chalcopyrite copper gallium sulfide (space group I-42d, #122); r²SCAN; static dielectric constant 10; vs expt.: static permittivity = 7.6